Calculations on In2Ga2SSe3 [P3m1] with DFT-LDA yield a volume of the unit cell (8 atoms) of 199.5 Å³.
Calculations on Sc2Ge2Se2S3 [P3m1] with rVV10 yield a volume of the unit cell of 202.8 Å³ and a number of formula units Z of 1.
With r2SCAN meta-GGA, we obtain for aurostibite (AuSb2) a volume of the unit cell (Z = 4) of 306.2 Å³.
Calculations on spinel ZnAl2Se4 with DFT (PBE) yield a volume of the unit cell of 1221 Å³, a number of atoms in the cell of 56 and a volume per atom of 21.81 Å³.
Calculations on Y6Cu2In [Immm] with r2SCAN meta-GGA yield a volume of the unit cell (Z = 4) of 961.9 Å³.
Calculations on Hf2Sb [Fmmm] with MACE-MPA-0 (machine-learned potential) yield a volume of the unit cell of 530.6 Å³ and a number of atoms in the cell of 24.
Calculations on Th2Rh2Hg [P4/mbm] with r2SCAN meta-GGA yield a volume of the unit cell (10 atoms) of 225.6 Å³.
With DFT (PBEsol), we obtain for Ti4C3 [R-3m] a volume of the unit cell (hexagonal axes) of 236.0 Å³, a number of atoms in the cell of 21 and a volume per atom of 11.24 Å³.
With r2SCAN meta-GGA, we obtain for CaTh4P5 [I4/m] a volume of the unit cell (Z = 2) of 505.0 Å³.
Calculations on Y3Mg3Ir2Al [P-62m] with r2SCAN meta-GGA yield a volume of the unit cell of 192.4 Å³ and a number of atoms in the cell of 9.
Calculations on Si2TeS3 [C2] with MACE-MPA-0 (machine-learned potential) yield a volume of the unit cell (12 atoms) of 319.2 Å³.
Calculations on CoNiCu2 [P3m1] with PET-OMat-S (machine-learned potential) yield a volume of the unit cell (Z = 1) of 45.21 Å³.